Calculated properties

Calculations on MoSeTe [P-6m2] with rev-vdW-DF2 yield a volume of the conventional unit cell (6 atoms) of 136.8 Å³ and a volume per atom of 22.80 Å³.
Calculations on BeNiF6 [R-3] with r2SCAN+U yield a volume of the conventional unit cell (hexagonal axes) of 220.6 Å³ and a number of atoms in the cell of 24.
Calculations on Re2S3Se [Cm] with PBE+D3(BJ) yield a volume of the conventional unit cell of 213.9 Å³, a number of atoms in the cell of 12 and a volume per atom of 17.83 Å³.
With optB86b-vdW, we obtain for Bi2InAlSe6 [R3m] a volume of the conventional unit cell (hexagonal axes) of 783.9 Å³ and a number of formula units Z of 3.
Calculations on YAlN2 [I41/amd] with DFT (LDA) yield a volume of the conventional unit cell of 183.7 Å³ and a number of atoms in the cell of 16.
With DFT (PBEsol), we obtain for TaWGeSi3 [Amm2] a volume of the conventional unit cell (12 atoms) of 171.4 Å³ and a volume per atom of 14.29 Å³.
With WC, we obtain for Hf2CTa [Imm2] a volume of the conventional unit cell of 129.8 Å³ and a number of atoms in the cell of 8.
Calculations on AuSn [R-3m] with WC yield a volume of the conventional unit cell (hexagonal axes) of 134.9 Å³ and a number of atoms in the cell of 6.
Calculations on WMoRu2 [Pmmm] with LAK yield a volume of the conventional unit cell of 60.64 Å³ and a number of formula units Z of 1.
Calculations on diamond cubic Si [Fd-3m] with rVV10 yield a volume of the conventional unit cell of 166.1 Å³ and a number of atoms in the cell of 8.
Calculations on Hf6NiGe2 [P-62m] with DFT (LDA) yield a volume of the conventional unit cell of 161.9 Å³ and a number of formula units Z of 1.
With PET-OMAD-S (machine-learned potential), we obtain for Ru4Al3Ge [Im-3m] a volume of the conventional unit cell of 210.1 Å³ and a number of formula units Z of 2.
Calculations on davemaoite (calcium metasilicate) [Pm-3m] with AFQMC yield a volume of the conventional unit cell (Z = 1) of 45.72 Å³ and a volume per atom of 9.145 Å³.
Calculations on ZnCd2HgS3Se [Pm] with DFT (r2SCAN) yield a volume of the conventional unit cell of 198.4 Å³, a number of atoms in the cell of 8 and a volume per atom of 24.80 Å³.
Calculations on Sc3MoRu4 [R-3m] with DFT (r2SCAN) yield a volume of the conventional unit cell (hexagonal axes, Z = 3) of 380.2 Å³ and a volume per atom of 15.84 Å³.
Calculations on Co2NiRuSi8 [P4/mmm] with PET-OMat-S (machine-learned potential) yield a volume of the conventional unit cell (Z = 1) of 163.4 Å³.
With DFT (PBE), we obtain for Sc3Co5Sb3 [Imm2] a volume of the conventional unit cell of 350.5 Å³ and a number of formula units Z of 2.
Calculations on TiAg5 [P4/mmm] with hybrid DFT (HSE06) yield a volume of the conventional unit cell of 104.9 Å³ and a number of atoms in the cell of 6.
Calculations on titanium orthosilicate (TiSiO4) [I-4m2] with mBEEF yield a volume of the conventional unit cell of 119.7 Å³, a number of atoms in the cell of 12 and a volume per atom of 9.977 Å³.
With SevenNet-l3i5 (machine-learned potential), we obtain for Ti4InO2S [P-6m2] a volume of the conventional unit cell of 107.6 Å³ and a number of atoms in the cell of 8.
Calculations on Ta8Si [I4/mmm] with hybrid DFT (HSE06) yield a volume of the conventional unit cell of 316.1 Å³, a number of atoms in the cell of 18 and a volume per atom of 17.56 Å³.
Calculations on Ni2Rh3Pt3 [Pmmm] with DFT (r2SCAN) yield a volume of the conventional unit cell of 109.5 Å³ and a number of atoms in the cell of 8.
Calculations on SrCaHf2O6 [P4/mmm] with DFT (LDA) yield a volume of the conventional unit cell of 131.0 Å³, a number of formula units Z of 1 and a volume per atom of 13.10 Å³.
With MACE-MPA-0 (machine-learned potential), we obtain for Ta2Se [C2/m] a volume of the conventional unit cell (24 atoms) of 446.2 Å³ and a volume per atom of 18.59 Å³.
Calculations on InZn [Fd-3m] with PET-OMAD-S (machine-learned potential) yield a volume of the conventional unit cell of 329.3 Å³ and a number of formula units Z of 8.
With rev-vdW-DF2, we obtain for CuNCO [P21/m] (remark: doubtful: it relaxed to a cell whose proportions differ from the given one's by over 8%) a volume of the conventional unit cell (Z = 2) of 109.9 Å³.
Calculations on ordered ScZr0.25Ti0.75In [C2/m] with HISS (remark: doubtful: the cell isn't fully relaxed) yield a volume of the conventional unit cell of 518.4 Å³, a number of atoms in the cell of 24 and a volume per atom of 21.60 Å³.
Calculations on cesium hydrosulfide (CsHS) [P21/m] with DFT (PBEsol) yield a volume of the conventional unit cell of 176.8 Å³ and a number of formula units Z of 2.
With PET-OMat-S (machine-learned potential), we obtain for BaAsSi [P-6m2] a volume of the conventional unit cell (3 atoms) of 84.27 Å³.
Calculations on A15 V3Sn with DFT (LDA) yield a volume of the conventional unit cell (Z = 2) of 115.1 Å³ and a volume per atom of 14.39 Å³.
Calculations on NaY2CuS4 [Cmcm] with DFT (PBEsol) yield a volume of the conventional unit cell of 668.7 Å³ and a number of formula units Z of 4.
With DFT (r2SCAN), we obtain for YCu3Al2 [Cmmm] a volume of the conventional unit cell (12 atoms) of 188.0 Å³.